First-principles data

MnTi₃O₈ [P6₃mc]; r2SCAN + spin-orbit coupling; magnetocrystalline anisotropy constant: -0.097 MJ/m³; E_MCA: -0.080 meV per magnetic atom; spin contribution to the magnetization: 0.27 T
Fe₄CoGa₂ [R3̄m]; r2SCAN + spin-orbit coupling; magnetocrystalline anisotropy constant: -0.87 MJ/m³; E_MCA: -0.093 meV per magnetic atom; spin contribution to the magnetization: 1.57 T
Co2Ni5Pd2 [C2/m]; r2SCAN + spin-orbit coupling; magnetocrystalline anisotropy constant: 0.74 MJ/m³; E_MCA: 0.070 meV per magnetic atom; magnetic hardness parameter κ: 1.06; theoretical (BH)_max: 164 kJ/m³; spin contribution to the magnetization: 0.91 T
Ru₂MnGe [P4/mmm]; r2SCAN + spin-orbit coupling; magnetocrystalline anisotropy constant: 0.49 MJ/m³; E_MCA: 0.16 meV per magnetic atom; magnetic anisotropy field HK: 1.8 T; magnetic hardness parameter κ: 1.14; theoretical (BH)_max: 93 kJ/m³; spin contribution to the magnetization: 0.68 T
MnAs₃ [Pnma]; r2SCAN + spin-orbit coupling; magnetocrystalline anisotropy constant: 0.48 MJ/m³; magnetic anisotropy field HK: 2.4 T; magnetic hardness parameter κ: 1.54; theoretical (BH)_max: 51 kJ/m³; spin contribution to the magnetization: 0.51 T
Cs₃MnBr₇ [P4/mbm]; r2SCAN + spin-orbit coupling; magnetocrystalline anisotropy constant: -0.059 MJ/m³; E_MCA: -0.14 meV per magnetic atom; spin contribution to the magnetization: 0.09 T
NbV2Rh3 [P4/mmm]; r2SCAN + spin-orbit coupling; magnetocrystalline anisotropy constant: 0.12 MJ/m³; E_MCA: 0.032 meV per magnetic atom
FrVCl3 [P63/mmc]; r2SCAN + spin-orbit coupling; magnetocrystalline anisotropy constant: -0.062 MJ/m³; E_MCA: -0.054 meV per magnetic atom
MnNiRuZn [P4mm]; r2SCAN + spin-orbit coupling; magnetocrystalline anisotropy constant: 3.48 MJ/m³; E_MCA: 0.55 meV per magnetic atom; magnetic anisotropy field HK: 11 T; magnetic hardness parameter κ: 2.65; theoretical (BH)_max: 124 kJ/m³; spin contribution to the magnetization: 0.79 T
PdCr₃Te₈ [R3̄m]; r2SCAN + spin-orbit coupling; magnetocrystalline anisotropy constant: -0.78 MJ/m³; E_MCA: -0.52 meV per magnetic atom; spin contribution to the magnetization: 0.28 T
NbFeRuZn [I4̄m2]; r2SCAN + spin-orbit coupling; magnetocrystalline anisotropy constant: -1.02 MJ/m³; E_MCA: -0.36 meV per magnetic atom
SrCa₂CrF₈ [Pmmm]; r2SCAN + spin-orbit coupling; magnetocrystalline anisotropy constant: 0.41 MJ/m³; E_MCA: 0.42 meV per magnetic atom